DFT results

r²SCAN predicts that In2ScLa2 (Immm, no. 71) has a total magnetic moment of 1.5 μB/formula unit.
BEEF-vdW predicts that Ag5CoAl4 (P4/mmm) (remark: another spin order may be lower) has a total spin moment of 1.36 μB/formula unit.
MS0 gives FeTi2ScO6 (R3, no. 146) (remark: another spin order may be lower) a magnetic moment of 4.95 μB/formula unit.
r²SCAN gives Zn7Mg6TlTe7Se7 (R3, no. 146) a total magnetic moment of 0.00 μB per formula unit.
r²SCAN+rVV10 predicts that La4HgTe3 (Pm-3m) has a total magnetic moment of 0.00 μB per formula unit.
r²SCAN predicts that MoNbTi2 (Fm-3m, no. 225) has a total spin moment of 0.00 μB per formula unit.
HSE predicts that In2AgAsTe2 (I-4m2, no. 119) has a net magnetic moment of 0.00 μB per formula unit.
r²SCAN gives copper(III) fluoride (R-3c, no. 167) a magnetic moment of 0.00 μB per formula unit.
HISS predicts that Ga2Co2Ir2MnHf (P-4m2, no. 115) has a net magnetic moment of 5.51 μB per formula unit.
GGA-PBE predicts that MnFe3 (P4/mmm) (remark: other calculations of this phase find no net moment) has a magnetic moment of 7.35 μB per formula unit.
r²SCAN gives vanadium monoxide (Pm-3m, no. 221) a total magnetic moment per formula unit of 0.09 μB.
r²SCAN+U predicts that La3YbCu2O8 (P4mm) has a total magnetic moment of 0.00 μB/formula unit.
r²SCAN gives CuAu3 (Pm-3m) a total magnetic moment of 0.00 μB/formula unit.
PBE0 gives ThCaF6 (P-6, no. 174) a total magnetic moment of 0.00 μB/formula unit.
r²SCAN0 gives HfRb2O3 (Cmce, no. 64) a total spin moment of 0.00 μB/formula unit.
r²SCAN gives lithium monoboride (R-3m, no. 166) a total spin moment of 0.00 μB/formula unit.
rev-vdW-DF2 predicts that CoNiHg2 (P4/mmm) (remark: another spin order may be lower) has a magnetic moment per formula unit of 0.81 μB.
GGA-PBEsol predicts that CrTiN2 (R-3m, no. 166) has a magnetic moment of 2.04 μB/formula unit.
GGA-PBE predicts that Ce2TcSi3 (P6/mmm) has a total magnetic moment of 0.00 μB/formula unit.
r²SCAN predicts that ScY3S6 (Ia-3, no. 206) has a net moment per formula unit of 0.00 μB.
r²SCAN predicts that Pu3UK4O12 (Immm, no. 71) has a net moment of 10.0 μB per formula unit.
r²SCAN predicts that WRhNi6 (I4/mmm) has a total spin moment of 2.03 μB/formula unit.
r²SCAN predicts that Co2Ba2O5 (Ima2, no. 46) has a total spin moment of 0.57 μB/formula unit.
r²SCAN predicts that HfMoO7Se (P3, no. 143) has a total magnetic moment of 0.00 μB per formula unit.
r²SCAN0 gives sodium hexafluorotantalate (Fm-3m, no. 225) a total spin moment of 0.00 μB/formula unit.
r²SCAN gives Ta2Ba5O10 (Cm, no. 8) a total spin moment per formula unit of 0.00 μB.
r²SCAN+rVV10 predicts that Nb3CrSe8 (P-3m1, no. 164) (remark: the magnetic order is undecided) has a net moment of 0.00 μB/formula unit.
HSE predicts that AgCaF5 (P-1, no. 2) (remark: the magnetic order is undecided) has a total spin moment per formula unit of 0.00 μB.
BLYP gives Fe2Co3In (C2/m) (remark: another spin order may be lower) a net moment of 9.39 μB/formula unit.
r²SCAN gives MnNa2H2O (P21/c, no. 14) a total magnetic moment of 0.00 μB per formula unit.
r²SCAN gives Mn4MgBaAs4 (I4mm, no. 107) a net magnetic moment of 0.00 μB/formula unit.
r²SCAN+rVV10 predicts that CsAuO (Cmcm) has a magnetic moment of 0.00 μB/formula unit.